First-principles data

PET-OMAD-S (machine-learned potential) run on Ag2CuIn (space group P3m1, no. 156) finished: ΔEf = 0.1 eV per atom
r2SCAN+U run on MnF4 (manganese(IV) fluoride) (space group Pna21, no. 33) finished: ΔEf = -2.4 eV per atom; vs observed: MnF4 (phase not stated): formation enthalpy = -1108 kJ/mol (298 K)